Computed values

| Crystal | Space group | Theory | Result |
|---|---|---|---|
| SiS2 | P63/mmc | optB88-vdW | unit cell volume (Z = 2) 110.3 Å³ |
| AlB2-type WB$_{2}$ | P6/mmm, #191 | BLYP | cell volume (3 atoms) 27.68 Å³; volume per atom 9.226 Å³ |
| HfTi3C4 | Pm-3m | r2SCAN | unit cell volume (8 atoms) 86.31 Å³ |
| delafossite PdCoO$_{2}$ | R$\bar{3}$m, #166 | r2SCAN | unit cell volume (hexagonal axes, Z = 3) 122.8 Å³ |